Computed values

At the HSE06+SOC level, Ag3VSe2S2 (Cmm2) shows an intrinsic carrier concentration at 900 K of 3.3e+16 cm⁻³.
At the r2SCAN+SOC level, Cs2PdSb2 (Cmcm) (remark: The undoped crystal's own electrons and holes change the coefficient by 10 μV/K or more up to 10¹⁹ per cm³ at 900 K, and the second set's often at heavier doping and lower temperature too. Those values, of which some even have their sign reversed, hang on the gap, and on giving electrons and holes the same relaxation time. HSE06 gives these bands a gap of 1.23 eV) shows an intrinsic carrier concentration at 600 K of 4e+16 cm⁻³ and an intrinsic carrier concentration at 900 K of 1.7e+18 cm⁻³.